According to DFT (PBEsol), AlB2-type YB2 (+2% uniaxial strain along [11-20], other dimensions held) has an average distance from each atom to its closest neighbor of 2.150 Å, a shortest B–neighbor distance in the first coordination shell of 1.878 Å and a longest B bond length in the first coordination shell of 1.924 Å.
According to DFT (r2SCAN), orthorhombic LiScTiO4 (No. 74) has an E_form of -3.28 eV atom⁻¹.
According to DFT (PBEsol), CsNa2Pb2Cl7 (I4/mmm) has a calculated minimum direct energy gap of 2.09 eV.
According to DFT (r2SCAN), Mg6Pb2Si (Immm) has an incompressibility of 47 GPa.
According to r2SCAN+rVV10, from the optical spectrum, trigonal KAuC3 (No. 164) has a Drude plasma frequency of 4.19 eV.
According to HSEsol, a (010)-oriented film of CaF2 (about 7 Å thick) has an ionization potential (IP) of 9.50 eV.
According to r2SCAN+rVV10, TlTe4 (I4/mmm) has a calculated bandgap energy of 0.00 eV.
According to DFT (r2SCAN), fcc La (Fm-3m) has an incompressibility of 22 GPa. When it is measured, the bulk modulus is 24.8 GPa (fcc).
According to DFT (r2SCAN), wurtzite-stannite Cu2HgSiSe4 has a high-frequency dielectric constant ε∞ of 10.51, a min ω_opt(Γ) of 28 cm⁻¹ and a highest Γ-point phonon frequency including LO–TO splitting of 417 cm⁻¹.
According to PET-OMAD-S (machine-learned potential), orthorhombic SnGeSc4Te8 (No. 21) (+3% biaxial strain in the (001) plane, other dimensions held) has a total energy per atom referenced to zero strain of 16.91 meV per atom and an average of the two in-plane principal stresses (tension taken as positive) of 2.889 GPa.
At the hybrid DFT (HSE06) level, LiInSi2Se6 (I-42d) shows a calculated minimum direct energy gap of 2.61 eV.
At the r2SCAN+rVV10 level, Na3TcO2N2 (Fmm2) shows a total magnetic moment per atom of 0.00 μB/atom.
At the r2SCAN+rVV10 level, cubic CsNaSiF6 (No. 216) shows a density of 3.46 g/cm³, an energy above the convex hull of competing phases of 73 meV per atom and a cohesive energy of the solid of 4.69 eV atom⁻¹.
At the optB88-vdW level, ceria (CeO2) shows a calculated bandgap energy of 1.38 eV. Measurements on CeO2 (Fm-3m) find a band gap of 3.19 eV.
At the DFT (r2SCAN) level, monoclinic RbCr3As3 (No. 11) (no spin) shows a density of 4.94 g/cm³, a cohesive energy of the solid of 3.00 eV atom⁻¹ and a density of states at the Fermi energy of 0.284 per eV per atom.
At the r2SCAN+U level, rhombohedral Sr5Y2Mn2O10 (No. 166) shows an E_form of -3.03 eV atom⁻¹.